First-principles data

[DFT (r2SCAN)] Zr2Fe3Sn (#194), 119Sn Mössbauer resonance: Sn IS vs. CaSnO3 or SnO2 = 1.45 mm/s, quadrupolar splitting for Sn = 0.18 mm/s, EFG Vzz (Sn) = -2.19 ×10²¹ V/m², quadrupole asymmetry parameter for tin = 0.00